Calculated properties

With r²SCAN+rVV10 shifted to the HSE06 gap, we obtain for C6H13CdNO9 (space group P21, monoclinic) a refractive index at 589 nm in a direction 16° from the a axis of 1.59, a n at 589 nm along the indicatrix axis 36° from the crystallographic c axis of 1.62 and an index of refraction for b-polarized light (589 nm) of 1.63.

Calculations on a (100) slab of YMgNi4 (space group F-43m, cubic) (outermost layer half a layer of Mg, subsurface 2 Ni) with DFT (r2SCAN) yield a work function Φ of 4.01 eV.